Simulation summary

monoclinic HfO₂, tin–tantalum defect pair (Sn_{Hf}–Ta_{Hf}) by HSE (remark: some electrons of Sn_Hf–Ta_Hf(-3) may be the host's own) => net magnetic moment of the defect with charge -3 2 μ_B
rhombohedral GeTe(11-20)/monoclinic B₄C(010) by r²SCAN+rVV10 => shortest interatomic distance across the interface 2.02 Å
Zr₂Ni₂SnSb [#122] by r²SCAN => ε2^inter(3 eV) 23, ε2^inter(5 eV) 12
Ti₄InSn [#12] by r²SCAN => modulus of rigidity 66.0 GPa, Young's modulus 167 GPa, Poisson's ratio 0.26, crystallographic density Dx 6.43 g/cm^3, bulk modulus 118 GPa, universal elastic anisotropy (AU) 1.3
NaAuI₄O₁₂ [#1], silicon at the iodine position (site 2 of 4), 1 in 8 by GGA-PBEsol => substitution energy -4.37 eV
Sr₃CuNb₂O₉ [#12] by r²SCAN+U => E above hull 8 meV per atom, crystallographic density Dx 5.62 g/cm^3
MgInCrO₄ [#91] by r²SCAN+U => average Bader volume of Mg 5.5 Å³, average Bader volume of In 11.3 Å³, average Bader volume of Cr 7.7 Å³, average Bader volume of O 14.1 Å³
Tl2HgMnBr6 [P-1] by r²SCAN+U+rVV10 => conduction-band effective mass 0.71 mₑ
HfV₂O₆ [#60] by HSE => theoretical bandgap 2.17 eV
LaRu₂RhB₂ [#65] by r²SCAN => Rh 4d orbital occupancy per atom 8.1, occupied Rh 4d band center relative to the Fermi level -2.87 eV, B 2p orbital occupancy per atom 2.3, occupied B 2p band center relative to the Fermi level -3.77 eV
(101)-oriented RbZn₄(BO₃)₃ surface [#13] by r²SCAN => γ_surf 0.83 J/m^2
TaNb₄C₄ [#12], spin-orbit: if heavy by Eliashberg theory (on r²SCAN's linear response, with PBEsol's spin-orbit correction) => isotropic Migdal–Eliashberg critical temperature 1.1 K, superconducting transition temperature from anisotropic Eliashberg theory in r2SCAN, including any correction for spin-orbit coupling 1.3 K, electron-phonon interaction constant λ 0.44, logarithmic average phonon frequency ω_log in r2SCAN, including any spin-orbit correction 30.2 meV, Sommerfeld constant from r2SCAN with any spin-orbit coupling correction included 9.05 mJ/(mol K²), clean-limit London penetration depth (r2SCAN, with any spin-orbit correction) 66 nm